Calculated properties

## Hf<sub>2</sub>NiAsP [P6<sub>3</sub>/mmc]
PBEsol+DMFT results
electronic heat capacity coefficient γ: 1.840 mJ/(mol K²)

## PbSi<sub>5</sub> [Imm2]
PET-OMAD-S (machine-learned potential) results
lowest optical phonon at the zone centre (negative if imaginary): 72.25 cm⁻¹
mean linear thermal expansion coefficient at 300 K: 0.588 10⁻⁶/K
mean Grüneisen parameter at 300 K: 0.082
heat capacity at constant pressure at 300 K: 127.20 J/(mol K)
entropy at 298.15 K: 160.14 J/(mol K)

## Ca<sub>2</sub>Cu<sub>7</sub>Zn<sub>3</sub> [P2/m]
r2SCAN results
energy above hull: 0.0 meV/atom
cohesive energy: 3.17 eV/atom
states at Fermi level: 0.44 per eV per atom
unenhanced Sommerfeld coefficient: 12.5 mJ/(mol K²)
density: 6.49 g/cm³

## LaY<sub>2</sub>InN [P4/mmm]
PBEsol results
mean linear thermal expansion coefficient at 300 K: 8.613 10⁻⁶/K
mean Grüneisen parameter at 300 K: 1.306
heat capacity at constant pressure at 300 K: 119.05 J/(mol K)
entropy at 298.15 K: 179.10 J/(mol K)

## ordered WSe<sub>1.5</sub>S<sub>0.5</sub> [P-6m2]
r²SCAN+rVV10 results
isochoric heat capacity (50 K): 14.4 J/(mol K)
isochoric heat capacity (100 K): 38.1 J/(mol K)
isochoric heat capacity (200 K): 60.6 J/(mol K)
isochoric heat capacity (298 K): 67.8 J/(mol K)
isochoric heat capacity (600 K): 72.9 J/(mol K)
isochoric heat capacity (1000 K): 74.1 J/(mol K)

## Sc5Mg2Pd2In [P4/mbm]
r2SCAN results
energy above hull: 62 meV/atom
cohesive energy: 3.89 eV/atom
states at Fermi level: 0.73 per eV per atom
unenhanced Sommerfeld coefficient: 17.1 mJ/(mol K²)
density: 4.45 g/cm³

## CsMg<sub>4</sub>As<sub>3</sub> [P4/mmm]
r2SCAN results
entropy at 298.15 K: 275.44 J/(mol K)

## Ba<sub>2</sub>Sr<sub>6</sub>Ca<sub>3</sub> [R-3m]
r2SCAN results
cohesive energy: 1.90 eV/atom
states at Fermi level: 0.77 per eV per atom
unenhanced Sommerfeld coefficient: 20.1 mJ/(mol K²)
density: 2.54 g/cm³

## HfMn<sub>2</sub>Pt<sub>9</sub> [P4/mmm]
r2SCAN results
energy above hull: 8 meV/atom
cohesive energy: 6.06 eV/atom
states at Fermi level: 0.73 per eV per atom
unenhanced Sommerfeld coefficient: 20.8 mJ/(mol K²)
density: 18.43 g/cm³
formation energy with spin-orbit coupling: -0.703 eV/atom

## La<sub>2</sub>Rh<sub>2</sub>Ag [P2/m]
PBEsol+DMFT results
electronic heat capacity coefficient γ: 6.965 mJ/(mol K²)

## VCu [P2<sub>1</sub>/m]
r2SCAN results
energy above hull: 59 meV/atom
cohesive energy: 4.22 eV/atom
states at Fermi level: 0.51 per eV per atom
unenhanced Sommerfeld coefficient: 2.42 mJ/(mol K²)
density: 7.52 g/cm³

## WRhPt<sub>6</sub> [I4/mmm]
r2SCAN results
energy above hull: 37 meV/atom
cohesive energy: 6.13 eV/atom
states at Fermi level: 1.10 per eV per atom
unenhanced Sommerfeld coefficient: 20.64 mJ/(mol K²)
density: 20.02 g/cm³
formation energy with spin-orbit coupling: -0.189 eV/atom